Computed values

compound; symmetry; functional; linear expansion coefficient α_∥c at 300 K [×10⁻⁶ K⁻¹]; entropy at 298.15 K [J/(mol K)]
NaSbN2; No. 166; DFT (PBEsol); 18.28; 75.44